DFT results

GeMnSe4 [C2/m] was studied in rVV10, where its magnetization M equals 0.4 μB/atom.
Bi substituting for Se (next to 5 Ag and 1 Te) in Ag4TeSe5 [I4/m] (1 in 15) was studied in LDA, where its density of states within about 0.4 eV of the Fermi energy equals 0.430 states/eV per atom.
a film of A15 Nb3Au (110) on β-Ta2N (10-10) was studied in r2SCAN+rVV10, where its interface separation energy equals 4.93 J/m², its shortest distance across the interface equals 2.13 Å and its CPD equals -0.144 eV.
Within PBEsol, weberite-type Gd3NbO7 [C2221] ([010]–[100] shear strain: +4.5%) is found to have a magnetization M of 1.9 μB/atom.